DFT results

Cu<sub>2</sub>NiAsS<sub>4</sub> (I-42m, no. 121) by DFT-r2SCAN => unit cell volume 287.5 Å³, number of atoms in the cell 16, volume per atom 17.97 Å³
Na<sub>2</sub>Te<sub>4</sub>O<sub>9</sub> (P-1, no. 2) by DFT-r2SCAN => unit-cell volume (30 atoms) 469.2 Å³
Ca2Au3Bi (Pmm2) by DFT-r2SCAN => volume of the unit cell 145.4 Å³, number of atoms in the cell 6
V<sub>3</sub>Mo<sub>5</sub> (Im-3m, no. 229) by DFT-PBEsol => volume of the conventional unit cell (16 atoms) 229.6 Å³
Ta<sub>2</sub>Zr<sub>2</sub>VN<sub>5</sub> (P-6m2, no. 187) by DFT-r2SCAN => unit-cell volume (10 atoms) 109.2 Å³
BiAlSe3 (Ama2) by r2SCAN+rVV10 => volume of the conventional unit cell 583.6 Å³, number of formula units Z 4
Rb<sub>2</sub>CuClF<sub>3</sub> (Aea2, no. 41) by r2SCAN+U => unit cell volume 578.2 Å³, number of atoms in the cell 28
Li5Co2H13 (R-3) by DFT-PBE => unit cell volume (hexagonal axes, Z = 3) 431.4 Å³
Ti<sub>6</sub>AlSn (P-6m2, no. 187) by DFT-r2SCAN => volume of the unit cell 138.0 Å³, number of formula units Z 1, volume per atom 17.25 Å³
YInSnCl<sub>6</sub> (Pna2<sub>1</sub>, no. 33) by DFT-r2SCAN => unit cell volume (Z = 4) 1170 Å³
V<sub>2</sub>O<sub>5</sub> (P-1, no. 2) by HSE06+D3(BJ) => cell volume V (Z = 2) 179.0 Å³
Mo<sub>7</sub>C<sub>2</sub> (Pmn2<sub>1</sub>, no. 31) by DFT-r2SCAN => unit-cell volume 973.4 Å³, number of atoms in the cell 72, volume per atom 13.52 Å³